- Mn4ZnO5 in #156: r2SCAN+U volume of the unit cell 261.2 Å³, number of atoms in the cell 20
- In2GaAs3 in P3m1: MACE-MPA-0 (machine-learned potential) volume of the unit cell (Z = 1) 167.0 Å³
- TiTa6Mo5 in Cmmm: DFT (r2SCAN) volume of the unit cell 402.2 Å³, number of formula units Z 2
- GaInTe5 in #36: PET-OMAD-S+D3(BJ) (machine-learned potential) volume of the unit cell 824.7 Å³, number of atoms in the cell 28
- wurtzite ZnO in P63mc: hybrid DFT (HSE06) volume of the unit cell (4 atoms) 47.76 Å³
- Si7Ge5P16 in P1: DFT (r2SCAN) volume of the unit cell 591.8 Å³, number of atoms in the cell 28
- Nb2AsP in #7: PET-OMAD-S (machine-learned potential) volume of the unit cell (8 atoms) 131.2 Å³
- CuRu7 in #225: MACE-MPA-0 (machine-learned potential) volume of the unit cell (32 atoms) 440.3 Å³
- KO in Cmce: DFT-PBEsol volume of the unit cell 297.6 Å³, number of atoms in the cell 16, volume per atom 18.60 Å³
- BaSr2CaO4 in P4/mmm: DFT-PBEsol volume of the unit cell (8 atoms) 137.7 Å³
- NbCs2Cl4Br2 in #139: DFT-PBEsol volume of the unit cell (Z = 2) 556.8 Å³
- Pd6Sc3In2Y in #71: DFT-PBEsol volume of the unit cell 425.3 Å³, number of atoms in the cell 24
- IrIn in Pm-3m: r2SCAN+SOC volume of the unit cell (Z = 1) 33.59 Å³
- Sr2SiS4 in #40: hybrid DFT (HSE06) volume of the unit cell 712.4 Å³, number of atoms in the cell 28
- Co2RhFe3 in #123: PET-OMat-S (machine-learned potential) volume of the unit cell 73.21 Å³, number of atoms in the cell 6
- AlP in P-6m2: GFN1-xTB (tight binding) volume of the unit cell (Z = 1) 36.34 Å³, volume per atom 18.17 Å³
- V2PuSrO8 in #119: DFT (r2SCAN) volume of the unit cell (24 atoms) 343.0 Å³
- Ag2Sr2Ba in #127: DFT (r2SCAN) volume of the unit cell 361.1 Å³, number of atoms in the cell 10
- TaTiAg3S6 in #143: r2SCAN+rVV10 volume of the unit cell (11 atoms) 229.0 Å³
- V2Zr2CN3 in #65: HISS volume of the unit cell (Z = 2) 169.5 Å³, volume per atom 10.60 Å³
- Hg3RhNa in #221: DFT (r2SCAN) volume of the unit cell 140.5 Å³, number of atoms in the cell 5
- BaTiAsPO8 in P3: DFT-PBEsol volume of the unit cell (12 atoms) 165.9 Å³
- AlCdCl4 in #2: DFT (r2SCAN) volume of the unit cell (Z = 2) 350.8 Å³
- alpha′-V2NaO5: DFT (r2SCAN) volume of the unit cell 193.9 Å³, number of formula units Z 2, volume per atom 12.12 Å³
- InCuPd2 in #139: hybrid DFT (HSE06) volume of the unit cell (Z = 2) 123.1 Å³, volume per atom 15.39 Å³
- Ca3Ni2V(P2O7)3 in P-1: r2SCAN+U volume of the unit cell 753.7 Å³, number of formula units Z 2, volume per atom 11.42 Å³
- ZnPt2Ca2 in #71: DFT (r2SCAN) volume of the unit cell 208.5 Å³, number of atoms in the cell 10, volume per atom 20.85 Å³
- NiMoTi2 in #65: DFT (r2SCAN) volume of the unit cell 116.7 Å³, number of atoms in the cell 8
- NiPtGeSi in #31: PET-OMat-S (machine-learned potential) volume of the unit cell (Z = 2) 116.9 Å³
- CaAl4O7 in C2/c: r2SCAN0 volume of the unit cell 587.5 Å³, number of atoms in the cell 48
- Cd2Sc2AlMg3 in #71: r2SCAN-L volume of the unit cell 329.6 Å³, number of atoms in the cell 16, volume per atom 20.60 Å³
- CrK3F6 in #14: r2SCAN+U volume of the unit cell (Z = 2) 324.2 Å³, volume per atom 16.21 Å³